Simulation summary

At the r2SCAN+rVV10 level, BaMgSbF in P4/nmm shows an rms vibrational amplitude of barium in the c direction at 298 K of 0.115 Å, an rms vibrational amplitude of barium in a direction perpendicular to c at 298 K of 0.098 Å, an rms vibrational amplitude of magnesium in the c direction at 298 K of 0.121 Å, an rms vibrational amplitude of magnesium in a direction perpendicular to c at 298 K of 0.100 Å, an rms vibrational amplitude of antimony in the c direction at 298 K of 0.104 Å and an rms vibrational amplitude of antimony in a direction perpendicular to c at 298 K of 0.094 Å.